Simulation summary

compound; symmetry; method; result
cubic Ba2 Fe1 O6 Zr1; No. 225; r2SCAN+U; conventional cell volume (Z = 4) 542.4 Å³
orthorhombic Cd1 Mg2 O3; No. 71; DFT-PBEsol; conventional cell volume (Z = 2) 128.7 Å³
trigonal C6 Fe1 P6 Sn2; No. 162; r2SCAN+rVV10; "conventional cell volume 314.8 Å³; number of formula units Z 1; volume per atom 20.99 Å³"
Li3VSe2Te2; Cmm2; DFT-r2SCAN; "conventional cell volume 514.4 Å³; number of formula units Z 2"
cubic Cr2 In1 Te4; No. 227; r2SCAN+rVV10; "conventional cell volume (Z = 8) 1617 Å³; volume per atom 28.88 Å³"
NaLi2GaI4; I4/mmm; DFT-r2SCAN; "conventional cell volume (16 atoms) 505.4 Å³; volume per atom 31.59 Å³"
AlB2-type VB2; P6/mmm; PET-MAD-S 1.6 (machine-learned potential); "conventional cell volume 23.16 Å³; number of atoms in the cell 3; volume per atom 7.719 Å³"
wurtzite boron monophosphide; -; mBEEF; "conventional cell volume 46.05 Å³; number of formula units Z 2; volume per atom 11.51 Å³"
tetragonal barium yttrium tantalate; No. 87; DFT-HSE06; conventional cell volume (Z = 2) 300.0 Å³
tetragonal Ag1 Sn1 Y2; No. 123; DFT-PBEsol; "conventional cell volume 97.48 Å³; number of atoms in the cell 4; volume per atom 24.37 Å³"
monoclinic Se5 Si1 Y5; No. 12; SevenNet-l3i5 (machine-learned potential); "conventional cell volume 584.3 Å³; number of atoms in the cell 22"
tetragonal Fe2 Ge3; No. 116; r2SCAN0; "conventional cell volume 303.2 Å³; number of formula units Z 4; volume per atom 15.16 Å³"